First-principles data

* Zr3Ir2CuZnAl2 (space group No. 38): r²SCAN plasma energy ħω_p 3.57 eV, v_F,rms 4.40 ×10⁵ m/s, ρλ 18.7 ×10⁻¹⁶ Ω m², minimum unscreened plasma frequency 1.76 eV, largest principal plasma frequency 5.55 eV, ρ_0λ along the best axis 8.25 ×10⁻¹⁶ Ω m²
* ScRhF6 (space group No. 148), O dopant on a F site: r2SCAN with HSE06 band edges number of unpaired electrons in the +1 charge state 2, number of unpaired electrons in the 0 charge state 1, number of unpaired electrons in the -1 charge state 0.00
* ZrCoNiSi2 (space group No. 119), +2% uniaxial strain along [001]: DFT-LDA density of states within about 0.2 eV of the Fermi energy 0.834 states/eV per atom, near-E_F spin polarization 2.99 %, largest local magnetic moment (spin contribution) 0.122 μB
* ordered SnTe0.2Se0.8 (space group No. 12), p-type transport: r2SCAN + SOC (remark: The undoped crystal's own electrons and holes change the coefficient by 10 μV/K or more up to 10¹⁸ per cm³ at 300 K, up to 10¹⁹ at 600 K and up to 10²⁰ at 900 K, and the second set's often at heavier doping and lower temperature too. Those values, of which some even have their sign reversed, hang on the gap, and on giving electrons and holes the same relaxation time. r2SCAN usually makes a gap too narrow. HSE06 gives these bands a gap of 0.14 eV) Seebeck coefficient (1e+18 cm⁻³ doping, 600 K) -15 μV/K, Seebeck coefficient (1e+19 cm⁻³ doping, 600 K) 85 μV/K, Seebeck coefficient (1e+20 cm⁻³ doping, 600 K) 142 μV/K, Seebeck coefficient (1e+21 cm⁻³ doping, 600 K) 70 μV/K